A neutral vacancy on the In sublattice (site 2 of 3) in ordered Sc0.2In0.6Ga0.2N (No. 160) (cell size N_atoms = 30) was studied in DFT-r2SCAN, where its calculated gap between filled and empty levels equals 0.181 eV and its calculated widest gap near the Fermi level equals 0.201 eV.
Within DFT-PBEsol, a substitutional vanadium impurity at the Pb site in Pb2GaLiO6 (No. 162) (1 out of 6) is found to have a calculated gap between filled and empty levels of 0.000 eV.
A neutral vacancy on the Te sublattice (site 6 of 7) in ordered GeSb2Se0.5Te3.5 (No. 6) (cell size N_atoms = 28) was studied in DFT (LDA), where its calculated gap between filled and empty levels equals 0.000 eV.
A neutral Mg antisite on the Cu site in haydeeite (MgH6Cu3O6Cl2) (cell size N_atoms = 36) was studied in DFT-HSE06, where its calculated gap between filled and empty levels equals 3.699 eV, its net spin moment of the cell equals 5 μB and its largest spin moment on one atom equals 0.770 μB.
Within DFT-HSE06, a substitutional P impurity at the O site in Bi2SrO6 (No. 162) (1 out of 18) is found to have a calculated gap between filled and empty levels of 0.000 eV.
Within TASK, a neutral vacancy on the Te sublattice (site 2 of 7) in ordered Sn0.125Ge0.875Se0.125Te0.875 (No. 1) (cell size N_atoms = 32) (remark: doubtful: a label or description may not fit the structure that was computed) is found to have a calculated gap between filled and empty levels of 0.000 eV.
Within vdW-DF-cx, Co3Si7 (No. 229) is found to have a calculated gap between filled and empty levels of 0.160 eV.
A neutral O interstitial in Rb2Mn3S4 (Ibam) (36-atom cell) was studied in DFT-PBEsol (remark: not the ground state; doubtful: it relaxed to a cell whose proportions differ from the given one's by over 8%), where its calculated gap between filled and empty levels equals 0.098 eV.